Simulation summary

Within r2SCAN+U, AgFe2F8 (C2/m) is found to have a formation energy per atom of -2.20 eV per atom.
Within r²SCAN, GaAlN2 (Cm) is found to have a d_min(Al–first shell) of 1.882 Å and a longest center-to-vertex distance in the Al coordination polyhedron of 1.908 Å.
A lanthanum-on-strontium substitution (La_{Sr}) in melilite-type Sr2ZnSi2O7 (at the allowed chemical potentials that minimize its formation energy) was studied in r2SCAN with HSE06 band edges (remark: further charges may be stable), where its formation energy for E_F in the middle of the band gap equals -0.43 eV.
Within r²SCAN, W2Co3Ir3 (Pm) is found to have a Drude plasma frequency of 2.30 eV, a square root of the mean-square Fermi velocity of 2.27 ×10⁵ m/s, a ρ_0λ product of 25.1 ×10⁻¹⁶ Ω m², a min. plasma freq. of 2.09 eV, a largest intraband plasma frequency of 2.51 eV and a ρ_0λ along the best axis of 20.8 ×10⁻¹⁶ Ω m².